Computed values

1. La4 S2 Se1 Si1 (space group No. 10): HSE06 calculated E_gap 0.0 eV